{"formula": "Co₅FeMn₆", "sg": "No. 71", "xc": "MEAM (force field)", "cell volume (24 atoms) [Å³]": 274.8, "volume per atom [Å³]": 11.45}
{"formula": "Mo2Co", "sg": "Fm-3m", "xc": "DFT-PBE", "remark": "not the ground state", "cell volume (12 atoms) [Å³]": 188.6}